When KHg2Cl5 (Cmcm) is calculated with r2SCAN+rVV10, the Hg–Cl nearest-neighbor distance is 2.51 angstrom and the K–Cl nearest-neighbor distance is 3.05 angstrom.